{"formula": "SiKPOx glass (Si:K:P = 57:30:13)", "xc": "r2SCAN+rVV10", "remark": "a learned potential made the glass", "harmonic lattice specific heat C_V at 500 K [kJ/(kg K)]": 0.918, "harmonic lattice specific heat C_V at 600 K [kJ/(kg K)]": 0.970}
{"formula": "As1 Ba1 Hg1 Na1", "sg": "F-43m, #216", "xc": "r2SCAN+rVV10", "valence-band separation E_v1 − E_v2 [eV]": 0.68}
{"formula": "O7 Se2 Tb2", "sg": "P42/ncm, #138", "xc": "r2SCAN shifted to the HSE06 gap", "n_∞": 1.96, "high-frequency dielectric constant": 3.83, "refractive index n (λ = 589 nm)": 1.99, "birefringence in the long-wavelength limit": 0.066, "double refraction for 589 nm light": 0.073, "Abbe coefficient": 40}
{"formula": "TlNpMoO6", "sg": "P-31c", "xc": "HSE06", "computed VBM–CBM gap [eV]": 2.36}